Calculations on the calcium beryllium iodide Ca2BeI6 (Cm, #8) with r²SCAN+rVV10 yield a density of 4.21 g/cm³, an energy above competing phases of 92 meV/atom and a cohesive energy of 3.25 eV/atom.
In the lab, SbI3 (R-3) shows a density of 4.85 g/cm³ (hexagonal, 297 K) and a cohesive energy of 1.73 eV per atom (heats of formation). With r²SCAN+rVV10, we obtain for trigonal antimony(III) iodide a density of 5.07 g/cm³, an energy above competing phases of -128 meV/atom and a cohesive energy of 2.16 eV/atom.
With r2SCAN meta-GGA, we obtain for the praseodymium aluminum silicide Pr3Al4Si6 (P-3m1, #164) a density of 4.21 g/cm³, an energy above competing phases of 19 meV/atom and a states at Fermi level of 0.29 per eV per atom.
Calculations on the cesium rubidium oxide CsRbO (P21/m, #11) with r²SCAN+rVV10 yield a density of 4.69 g/cm³ and a cohesive energy of 2.62 eV/atom.